Computed values

Calculations on LiAgTe (P$\bar{6}$m2) with HSE06 yield a formation energy of -0.49 eV per atom.